[DFT-r2SCAN] Ag2CuInSe4 (space group I-42m, tetragonal): formation energy relative to the convex hull = 96 meV per atom, cohesive energy of the solid = 3.02 eV/atom, Fermi-level density of states = 0.50 per eV per atom, bare linear specific-heat coefficient γb = 9.44 mJ/(mol K²), volumetric mass density = 6.43 g/cm^3